Calculated properties

Compound, Space group, Theory, Result
CoPd₄Pt₄, "I4/mmm, No. 139", DFT-r2SCAN, local magnetic moment on Co 2.34 Bohr magnetons; local magnetic moment on Pd 0.37 Bohr magnetons; local magnetic moment on Pt 0.43 Bohr magnetons
CeS₄Tl₂Y, "P2/m, No. 10", r2SCAN+rVV10, local magnetic moment on Ce 0.99 Bohr magnetons
S₄Se₂TaV₂, "P3m1, No. 156", r2SCAN+rVV10, local magnetic moment on Ta 0.35 Bohr magnetons
CmO₂, "Fm3̄m, No. 225", DFT-r2SCAN, local magnetic moment on Cm 5.94 Bohr magnetons; local magnetic moment on O -0.19 Bohr magnetons
paramontroseite vanadium dioxide, -, r2SCAN+U, local magnetic moment on V 0.80 Bohr magnetons
CoGa₃Mg₂, "P6₃/mmc, No. 194", DFT-r2SCAN, local magnetic moment on Co 0.51 Bohr magnetons
Tl2Cu3(AsF6)F6, R-3m, r2SCAN+rVV10, local magnetic moment on Cu 0.54 Bohr magnetons
AmRbS₄, "P4/nbm, No. 125", r2SCAN+rVV10, local magnetic moment on Am 5.97 Bohr magnetons; local magnetic moment on S -0.06 Bohr magnetons